DFT results

Experiment gives TiSi (Pnma) a linear thermal expansion coefficient of 8.8 10⁻⁶/K (293 to 643 K). According to DFT-r2SCAN, FeB-type TiSi (Pnma, no. 62) has a degree of cancellation of the positive thermal expansivity contribution by negative-γ phonon modes at T = 300 K (r2SCAN meta-GGA) of 0.00 % and an αV/3 at 300 K (r2SCAN, full QHA) of 8.3 ppm/K.
At the DFT-r2SCAN level, Mg3MoO6 (R3, no. 146) shows a degree of cancellation of the positive thermal expansivity contribution by negative-γ phonon modes at T = 300 K (r2SCAN meta-GGA) of 0.00 % and an αV/3 at 300 K (r2SCAN, full QHA) of 10.0 ppm/K.